Calculated properties

Q: What does r²SCAN give for In3GaO6 (Cmc21) (remark: signs depend on the cell's orientation)?
A: The ionic contribution to the electro-optic coefficient r13 is -2.18 pm/V, the ionic contribution to the electro-optic coefficient r23 is -2.23 pm/V, the ionic contribution to the electro-optic coefficient r33 is -1.53 pm/V, the ionic contribution to the electro-optic coefficient r42 is -0.60 pm/V and the ionic contribution to the electro-optic coefficient r51 is -0.26 pm/V.

Task: estimate the r²SCAN result for GaLi3SiO5 (Pna21) (remark: signs depend on the cell's orientation).
Answer: ionic contribution to the electro-optic coefficient r33 1.34 pm/V, ionic contribution to the electro-optic coefficient r42 -0.47 pm/V, ionic contribution to the electro-optic coefficient r23 -0.28 pm/V, ionic contribution to the electro-optic coefficient r51 -0.35 pm/V and ionic contribution to the electro-optic coefficient r13 -0.20 pm/V